formula; space group; theory; result
La2SnS5; Pbam; r2SCAN+rVV10; "volume of the conventional unit cell (Z = 2) 359.7 Å³; volume per atom 22.48 Å³"
SrTaSO₇; P1̄; r2SCAN; volume of the conventional unit cell (Z = 8) 1158 Å³
CaAuH₃; R3m; r2SCAN; volume of the conventional unit cell (hexagonal axes, 15 atoms) 190.5 Å³
LiGeBiS₃; P3m1; GAM; "volume of the conventional unit cell 141.2 Å³; number of atoms in the cell 6"
lead tellurite (PbTeO₃); P2₁/c; r2SCAN+rVV10; "volume of the conventional unit cell 344.2 Å³; number of formula units Z 4"
wurtzite-stannite copper cadmium germanium selenide; -; r2SCAN; volume of the conventional unit cell (16 atoms) 369.6 Å³
A15 trichromium silicide; -; OFR2; volume of the conventional unit cell (8 atoms) 88.58 Å³
Sr₂GaSnN₃; Pnma; r2SCAN; volume of the conventional unit cell (28 atoms) 463.4 Å³